Computed values

Task: estimate the PET-OMat-S+D3(BJ) (machine-learned potential) result for In4AlAs2Sb3 [Cm, #8].
Answer: unit-cell volume 621.5 Å³ and number of formula units Z 2

Q: What does DFT (PBE) give for In2AlAsSb2 [Pm, #6]?
A: The unit-cell volume (Z = 2) is 383.4 Å³ and the volume per atom is 31.95 Å³.

Q: What does DFT (PBEsol) give for MnPtO4 [I41md, #109]?
A: The unit-cell volume is 238.1 Å³ and the number of atoms in the cell is 24.

Q: What does SevenNet-l3i5 (machine-learned potential) give for Sr2Au3AlGa4 [P-4m2]?
A: The unit-cell volume is 218.4 Å³ and the number of formula units Z is 1.

Task: estimate the r2SCAN meta-GGA result for Al6Se3S2 [R-3m].
Answer: unit-cell volume (hexagonal axes) 716.8 Å³ and number of atoms in the cell 33

Task: estimate the SevenNet-0 (machine-learned potential) result for Li2SbNbO6 [Amm2, #38].
Answer: unit-cell volume (Z = 2) 299.8 Å³

Q: What does HSE06 hybrid DFT give for MgLaZnIn2 [I4mm, #107]?
A: The unit-cell volume (Z = 2) is 244.7 Å³ and the volume per atom is 24.47 Å³.

Q: What does DFT (PBEsol) give for PdAu [R-3m, #166]?
A: The unit-cell volume (hexagonal axes, 6 atoms) is 94.49 Å³.

Task: estimate the r2SCAN+D3(BJ) result for β-gallium(II) selenide.
Answer: unit-cell volume 196.3 Å³ and number of formula units Z 4

Q: What does AM05 give for RuAuBi2O6 [R3, #146]?
A: The unit-cell volume (hexagonal axes, 30 atoms) is 428.9 Å³ and the volume per atom is 14.30 Å³.

Q: What does r2SCAN+rVV10 give for Mg2SSe [P-4m2]?
A: The unit-cell volume is 96.50 Å³, the number of atoms in the cell is 4 and the volume per atom is 24.13 Å³.

Task: estimate the r2SCAN+rVV10 result for KBrF4 (potassium tetrafluorobromate(III)) [I4/mcm, #140].
Answer: unit-cell volume (Z = 4) 407.8 Å³ and volume per atom 16.99 Å³

Task: estimate the DFT (PBEsol) result for FeCo4 [P-3m1, #164].
Answer: unit-cell volume (10 atoms) 105.1 Å³

Q: What does HSE06 hybrid DFT give for HgAl2Po4 [I-4, #82]?
A: The unit-cell volume (Z = 2) is 498.3 Å³.

Q: What does PET-OMAD-S (machine-learned potential) give for MgTiN2 [Pmmn, #59]?
A: The unit-cell volume is 94.52 Å³, the number of atoms in the cell is 8 and the volume per atom is 11.81 Å³.

Q: What does r2SCAN meta-GGA give for WC-type tantalum mononitride?
A: The unit-cell volume (2 atoms) is 21.63 Å³.

Q: What does r2SCAN meta-GGA give for NaBeAsO4 [I-4, #82]?
A: The unit-cell volume (14 atoms) is 168.6 Å³.

Q: What does r2SCAN meta-GGA give for SrCa2Cu [Cmcm, #63]?
A: The unit-cell volume is 567.5 Å³, the number of atoms in the cell is 16 and the volume per atom is 35.47 Å³.

Task: estimate the DFT (PBEsol) result for Zn2SnGeSb4 [I-4, #82].
Answer: unit-cell volume 472.6 Å³ and number of formula units Z 2

Task: estimate the r2SCAN meta-GGA result for MnNi3Ge2 [P21/m, #11].
Answer: unit-cell volume 150.7 Å³, number of formula units Z 2 and volume per atom 12.56 Å³

Task: estimate the PET-MAD-S 1.6 (machine-learned potential) result for Sr4In2Ag6Sn3Ge5 [Fmm2, #42].
Answer: unit-cell volume 1903 Å³ and number of formula units Z 4

Q: What does SevenNet-l3i5 (machine-learned potential) give for Mn2FeSi [Fm-3m, #225] (remark: not the ground state)?
A: The unit-cell volume is 175.7 Å³ and the number of formula units Z is 4.

Task: estimate the DFT (PBEsol) result for LiHg2TlTe2Se2 [C2, #5].
Answer: unit-cell volume 489.5 Å³ and number of atoms in the cell 16

Q: What does PET-OMAD-S (machine-learned potential) give for Sn3Si2 [Imma]?
A: The unit-cell volume is 562.8 Å³ and the number of formula units Z is 4.